| compound | symmetry | case | theory | remark | ΔE relative to the FM-initialised state [meV per Cr atom] |
|---|---|---|---|---|---|
| BaCrF6 | Fm-3m | spins up-up-down | optPBE-vdW | doubtful: the smearing may have much effect on the result | 4.016 |